DFT (r2SCAN) run on RbN3 (#123) finished: cell volume = 77.91 Å³, number of atoms in the cell = 4, volume per atom = 19.48 Å³
DFT (r2SCAN) run on Ti2Au2AgNaO6 (#63) finished: cell volume = 618.2 Å³, number of formula units Z = 4